At the DFT (PBEsol) level, RuHfSr2O6 [I4/m] shows a volume of the unit cell of 253.8 Å³, a number of atoms in the cell of 20 and a volume per atom of 12.69 Å³.
At the DFT (PBEsol) level, PbSrF6 [R-3] (remark: doubtful: two programs disagree under PBEsol) shows a cell volume (hexagonal axes, 24 atoms) of 515.1 Å³.
According to vdW-DF-cx, B2 RuHf has a conventional cell volume (2 atoms) of 33.06 Å³.
At the N12 level, Cr2AuSe4 [Fd-3m] shows a volume of the conventional unit cell of 1142 Å³ and a number of atoms in the cell of 56.
According to DFT (r2SCAN), LuScFe8B2 [P6/mmm] has a unit cell volume (12 atoms) of 150.6 Å³.
According to PET-MAD-S 1.6 (machine-learned potential), HgZnMg2Te4 [Aem2] has a unit cell volume of 1047 Å³ and a number of atoms in the cell of 32.
At the DFT (PBEsol) level, NiCo2Mn3Ge6 [Cmmm] shows a conventional cell volume (Z = 2) of 334.5 Å³.
At the DFT (PBEsol) level, ZrHfCSb [P-6m2] shows a cell volume (8 atoms) of 137.7 Å³.